First-principles data

crystal  symmetry  functional  result
Ba2CuGe3  Fmmm, #69  r2SCAN meta-GGA  elastic constant C11 119 GPa; elastic constant C12 22.1 GPa; elastic constant C13 26.9 GPa; elastic constant C22 92.9 GPa; elastic constant C23 21.1 GPa; elastic constant C33 122 GPa
K4CuV5O15Cl  P4, #75  r2SCAN and HSE06  elastic constant C16 -2.3 GPa
GaPOSe3  P1  r2SCAN meta-GGA  elastic constant C45 2.7 GPa; elastic constant C46 2.6 GPa; elastic constant C56 -2.3 GPa
MnTi(PO4)2  P21/m, #11  r2SCAN+U  elastic constant C11 113 GPa; elastic constant C12 2.8 GPa; elastic constant C13 47.2 GPa; elastic constant C22 127 GPa; elastic constant C23 1.5 GPa; elastic constant C33 133 GPa